{"formula": "tetragonal MgSc2RuC (magnesium scandium ruthenium carbide)", "sg": "P4/mmm", "case": "neutral V_Mg, supercell size: 30 atoms, reference: pure elements", "xc": "DFT (PBEsol)", "formation energy [eV]": 1.4}
{"formula": "monoclinic Cu1 S1 Sc1 Se1", "sg": "C2/m", "case": "(100) surface plane, 12.4 Å thin film", "xc": "HSEsol", "calculated smallest direct gap [eV]": 1.670}
{"formula": "monoclinic Ge1 K1 O5 Pu1", "sg": "C2/c", "xc": "r2SCAN meta-GGA", "magnetisation [T]": 0.28}
{"formula": "triclinic LuV2O6 (lutetium vanadium oxide)", "sg": "P-1", "case": "(100) surface plane, O termination above O and V, from the bulk band edges", "xc": "HSE06 hybrid DFT", "surface ionization energy [eV]": 7.7}
{"formula": "monoclinic Mg3MnS4 (magnesium manganese sulfide)", "sg": "P2/c", "xc": "r2SCAN meta-GGA", "rms displacement along one axis at 0 K (Mg) [Å]": 0.059, "rms displacement along one axis at 0 K (Mn) [Å]": 0.051, "rms displacement along one axis at 0 K (S) [Å]": 0.051}
{"formula": "rhombohedral Pb1 S4 Te1 Zn4", "sg": "R3m", "xc": "r2SCAN meta-GGA", "density [g/cm³]": 5.047, "mean distance to the nearest neighbour [Å]": 2.423, "lattice constant a [Å]": 3.974, "lattice constant c [Å]": 52.28, "mean distance from the Pb site to its 4 nearest neighbours [Å]": 2.833}
{"formula": "orthorhombic CaReO3 (calcium rhenium oxide)", "sg": "Imm2", "xc": "r2SCAN meta-GGA", "mean Bader charge (Ca) [e]": 1.64, "mean Bader charge (Re) [e]": 1.81, "mean Bader charge (O) [e]": -1.15}
{"formula": "orthorhombic Ga1 La1 O1 Se2", "sg": "Pca2_1", "case": "Zn_Ga, site fraction 1/8", "xc": "vdW-DF2", "calculated widest gap near the Fermi level [eV]": 1.739, "calculated gap between filled and empty levels [eV]": 0.000}
{"formula": "tetragonal Nb-Mo-Pd compound Nb14MoPd", "sg": "P4/mmm", "xc": "r2SCAN meta-GGA", "resistivity times mean free path along worst axis [×10⁻¹⁶ Ω m²]": 7.82}
{"formula": "orthorhombic La2AuAlSe5 (lanthanum gold aluminum selenide)", "sg": "Cmc2_1", "xc": "r²SCAN+rVV10", "electron density of states mass [m_e]": 1.6, "effective density of conduction states at 300 K [per cm³]": 4.9e+19, "distance to the next conduction band [eV]": 0.17, "hole mass [m_e]": 0.85, "hole density of states mass [m_e]": 1.6, "effective density of valence states at 300 K [per cm³]": 4.9e+19}
{"formula": "hexagonal Ba3MnTi2O9 (barium manganese titanium oxide)", "sg": "P6_3mc", "case": "absolute temperature 600 K", "xc": "r²SCAN+U", "frequency below which heat is carried in 100 nm grains (50%) [cm-1]": 63, "frequency below which heat is carried in 100 nm grains (90%) [cm-1]": 252}
{"formula": "Ga0.75In0.25As/InP0.6875As0.3125 on InP(110)", "xc": "HSE06 + spin-orbit coupling", "electron barrier from the first layer into the second [eV]": 0.224, "hole barrier from the first layer into the second [eV]": 0.287, "calculated first layer's gap [eV]": 0.532, "calculated second layer's gap [eV]": 1.043}
{"formula": "monoclinic K2SrNpTe4 (potassium strontium neptunium telluride)", "sg": "P2/m", "xc": "r²SCAN+rVV10", "electron density of states mass [m_e]": 7.0, "effective density of conduction states at 300 K [per cm³]": 4.6e+20, "distance to the next conduction band of its spin [eV]": 0.00, "hole mass [m_e]": 1.1, "hole density of states mass [m_e]": 1.9, "effective density of valence states at 300 K [per cm³]": 6.4e+19}
{"formula": "tetragonal Co-Ru-Ir compound Co3RuIr4", "sg": "P4/mmm", "xc": "r2SCAN meta-GGA", "field gradient's asymmetry (Ru)": 0.00}
{"formula": "rhombohedral O1 P1 Sm1 Zn1", "sg": "R-3m", "xc": "r²SCAN+rVV10", "density [g/cm³]": 6.38, "energy above competing phases [meV/atom]": -89}
{"formula": "α-PtO2", "sg": "P-3m1", "case": "absolute temperature 300 K", "xc": "r²SCAN+rVV10", "lattice thermal conductivity within one 100 nm grain (a) [W/(m K)]": 100, "lattice thermal conductivity within one 100 nm grain (b) [W/(m K)]": 100, "lattice thermal conductivity within one 100 nm grain (c) [W/(m K)]": 2.8}